Computed values

According to r2SCAN, WMoIrCu (space group Pmmm) has a unit cell volume (Z = 1) of 57.08 Å³. At the SevenNet-0 (machine-learned potential) level, niobium(V) oxide (space group Cmmm) shows a unit cell volume of 201.9 Å³, a number of atoms in the cell of 14 and a volume per atom of 14.42 Å³.